Computed values

Zr₂₈Ti₈In₈Pb₅SnC₂₀Bi₆Te (#8) | r2SCAN | cell volume V (Z = 2) 2900 Å³ | volume per atom 18.83 Å³
CSi₃ (#44) | GFN1-xTB (tight binding) | unit-cell volume 259.4 Å³ | number of formula units Z 4
Hf3Co2Pd (P4/mmm) | r2SCAN | unit cell volume 99.90 Å³ | number of atoms in the cell 6
YIr₂B₂ (#70) | r2SCAN | cell volume V 582.4 Å³ | number of atoms in the cell 40
Ti₃B₄ (#71) | PET-OMAD-S (machine-learned potential) | cell volume (14 atoms) 133.2 Å³
BaGa₂Te₄ (#125) | r2SCAN | unit cell volume (Z = 2) 501.5 Å³ | volume per atom 35.82 Å³
TaNbN (#157) | r2SCAN | cell volume V 120.6 Å³ | number of atoms in the cell 9
La6FeBi2 (P-62m) | AM05 | unit cell volume 273.1 Å³ | number of atoms in the cell 9 | volume per atom 30.34 Å³
cubic ZnO₂ | r2SCANh | cell volume (12 atoms) 114.7 Å³
Li₅Mn₂CoP₂H₄ (#69) | r2SCAN | volume of the unit cell 663.6 Å³ | number of atoms in the cell 56
SnS (#11) | LDA | unit cell volume 89.72 Å³ | number of formula units Z 2
Sr₂Mg₂SiGe (#99) | r2SCAN | unit cell volume (6 atoms) 155.9 Å³